Formula; Space group; Method; Unit cell volume (Z = 2) [Å³]; Volume per atom [Å³]
LiSr4Ta2NbO12; I4/mmm; MACE-MPA-0 (machine-learned potential); 538.5; 13.46